Calculations on NaZnCl3 (Cmc21) with PET-MAD-S 1.6+D3(BJ) (machine-learned potential) yield a volume of the conventional unit cell of 480.8 Å³ and a number of formula units Z of 4.
Calculations on C13H13AgN6O4 (P-1) with r²SCAN+rVV10 yield a volume of the unit cell (74 atoms) of 699.3 Å³.
Calculations on MoAu4 (R-3m) with PBEsol yield a unit cell volume (hexagonal axes, Z = 3) of 249.0 Å³ and a volume per atom of 16.60 Å³.
Calculations on HgF2 (Pnma) with PBEsol yield a unit cell volume of 156.3 Å³, a number of formula units Z of 4 and a volume per atom of 13.03 Å³.
Calculations on RbScSe2 (R-3m) with r2SCAN yield a unit-cell volume (hexagonal axes, Z = 3) of 331.1 Å³ and a volume per atom of 27.59 Å³.
Calculations on Al6PAs5 (P-4m2) with r2SCAN yield a cell volume V (Z = 1) of 269.3 Å³.
Calculations on Co3PtSi8 (C2/m) with PET-OMat-S (machine-learned potential) yield a unit cell volume of 327.6 Å³ and a number of atoms in the cell of 24.
Calculations on AgAsS2 (R-3) with r²SCAN+rVV10 yield a cell volume (hexagonal axes) of 1529 Å³ and a number of atoms in the cell of 72.
With MACE-MPA-0 (machine-learned potential), we obtain for In3Al3P2As4 (P3m1) a conventional cell volume (12 atoms) of 303.1 Å³.
Calculations on LiNbOsGe (F-43m) with LDA yield a conventional cell volume (Z = 4) of 224.1 Å³.
Calculations on L10 NiCu (P4/mmm) with PBEsol yield a volume of the conventional unit cell of 21.54 Å³, a number of atoms in the cell of 2 and a volume per atom of 10.77 Å³.
Calculations on Ti2S3Te (P3m1) with vdW-DF3-opt2 yield a cell volume V of 123.9 Å³, a number of formula units Z of 1 and a volume per atom of 20.64 Å³.
With r2SCAN, we obtain for BaSnRuO6 (P-31c) a conventional cell volume (Z = 2) of 280.8 Å³ and a volume per atom of 15.60 Å³.
With r²SCAN+U, we obtain for cubic perovskite BaMnO3 a unit-cell volume (5 atoms) of 59.65 Å³.
With PBEsol, we obtain for BaLuPd2P2 (C2/m) a unit cell volume (12 atoms) of 244.2 Å³ and a volume per atom of 20.35 Å³.
Calculations on Ag2SnBi (P3m1) with r2SCAN yield a cell volume (Z = 4) of 391.7 Å³ and a volume per atom of 24.48 Å³.